First-principles data

formula & method & remark & result \\
\hline
W3Nb electrode on amorphous HfO2 & r2SCAN meta-GGA & a learned potential made the glass & metal work function after separation from the dielectric 3.90 eV; W_sep (unrelaxed) 2.97 J m-2 \\
crystalline Zr electrode on amorphous ZrO2 & r2SCAN meta-GGA & a learned potential made the glass & metal work function after separation from the dielectric 3.903 eV; W_sep (unrelaxed) 4.305 J m-2 \\
crystalline AlOs electrode on amorphous HfO2, with 2 interfacial O atoms per nm² & r2SCAN meta-GGA & a learned potential made the glass & metal work function after separation from the dielectric 4.671 eV; W_sep (unrelaxed) 2.568 J m-2 \\
crystalline AgTi on amorphous Al2O3 with 4.5 O/nm² between them & r2SCAN meta-GGA & a learned potential made the glass & metal work function after separation from the dielectric 4.333 eV; W_sep (unrelaxed) 3.265 J m-2 \\
crystalline NbZrN2 on amorphous HfO2 with 7 O/nm² between them & r2SCAN meta-GGA & a learned potential made the glass & metal work function after separation from the dielectric 5.088 eV \\
crystalline Ru3Al electrode on amorphous Al2O3, with 7 interfacial O atoms per nm² & r2SCAN meta-GGA & a learned potential made the glass & metal work function after separation from the dielectric 5.490 eV; W_sep (unrelaxed) 2.091 J m-2 \\
crystalline V3ZrN4 electrode on amorphous Al2O3 & r2SCAN meta-GGA & a learned potential made the glass & metal work function after separation from the dielectric 3.051 eV; W_sep (unrelaxed) 1.573 J m-2 \\
Y3Ga electrode on amorphous HfO2 & r2SCAN meta-GGA & a learned potential made the glass & metal work function after separation from the dielectric 3.070 eV \\
crystalline Ta electrode on amorphous Al2O3, with 4.5 interfacial O atoms per nm² & r2SCAN meta-GGA & a learned potential made the glass & metal work function after separation from the dielectric 4.690 eV; W_sep (unrelaxed) 2.366 J m-2 \\
largely disordered Ni3Y electrode on amorphous Al2O3, with 7 interfacial O atoms per nm² & r2SCAN meta-GGA & a learned potential made the glass & metal work function after separation from the dielectric 3.238 eV \\
crystalline Zr3AlC4 electrode on amorphous HfO2 & r2SCAN meta-GGA & a learned potential made the glass & metal work function after separation from the dielectric 4.145 eV; W_sep (unrelaxed) 2.811 J m-2 \\
crystalline Pt3Nb on amorphous HfO2 with 7 O/nm² between them & r2SCAN meta-GGA & a learned potential made the glass & metal work function after separation from the dielectric 5.978 eV; W_sep (unrelaxed) 3.473 J m-2 \\
largely disordered BaHf electrode on amorphous HfO2, with 7 interfacial O atoms per nm² & r2SCAN meta-GGA & a learned potential made the glass & metal work function after separation from the dielectric 2.777 eV \\
Hf3V electrode on amorphous Al2O3 & r2SCAN meta-GGA & a learned potential made the glass & metal work function after separation from the dielectric 3.53 eV; W_sep (unrelaxed) 4.25 J m-2 \\
In electrode on amorphous ZrO2 & r2SCAN meta-GGA & a learned potential made the glass & metal work function after separation from the dielectric 3.930 eV; W_sep (unrelaxed) 0.349 J m-2 \\
crystalline Ru3Ir electrode on amorphous HfO2, with 4.5 interfacial O atoms per nm² & r2SCAN meta-GGA & a learned potential made the glass & metal work function after separation from the dielectric 5.904 eV; W_sep (unrelaxed) 1.900 J m-2 \\
Pd3Ir electrode on amorphous ZrO2 & r2SCAN meta-GGA & a learned potential made the glass & metal work function after separation from the dielectric 4.752 eV; W_sep (unrelaxed) 1.285 J m-2 \\
crystalline Nb3Al electrode on amorphous Al2O3, with 7 interfacial O atoms per nm² & r2SCAN meta-GGA & a learned potential made the glass & metal work function after separation from the dielectric 4.758 eV; W_sep (unrelaxed) 2.121 J m-2 \\